DFT results

Pb3SnSe2Te2(100) surface in C2/m, 14.4 Å thick; GGA-PBEsol; surface EA 3.66 eV
RhNdSi(001) surface in P4/nmm; PET-MAD, on structures that it relaxed and DFT didn't (remark: on (001), with the saddle 0.04 eV below the gas); MLIP activation barrier E_a for N2 dissociation from the gas phase at MLIP-optimized geometries 0.00 eV
BaMg4Si2 in Cmmm; r2SCAN+rVV10; planar-surface α_s 44 %; plasmonic quality factor −ε_1/ε_2 at 1550 nm 0.12; R(1550 nm) 54 %; daylight transmittance at a film thickness of 10 nm 16 %; 1550 nm reflectivity contrast between light polarizations 31 points; ratio of the two largest principal plasma energies (smaller/larger) 0.80
KRbP3 in Fmmm; r2SCAN, averaged at 300 K; mean hole effective mass m_h* 0.796 m_e